Simulation summary

r2SCAN gives Sr2CuO2Cl (R-3m, #166) a rms displacement along one axis at 0 K (Sr) of 0.044 Å, a rms displacement along one axis at 0 K (Cu) of 0.049 Å, a rms displacement along one axis at 0 K (O) of 0.060 Å and a rms displacement along one axis at 0 K (Cl) of 0.060 Å. r²SCAN+rVV10 predicts that a Ti3Os5Ge2(11-20) slab (R-3m, #166) has a work function of 4.79 eV. Meep, on r²SCAN with the gap of HSE06 gives Cu2MgIn2S5 (Cm, #8) a wire-grid extinction ratio at 248 nm of 20.3 dB and a wire-grid transmittance at 248 nm of 52 %. MACE-MPA-0 (machine-learned potential) predicts that cuprous oxide (Fm-3m, #225) has a lowest optical phonon at the zone centre (negative if imaginary) of -237.2 cm⁻¹.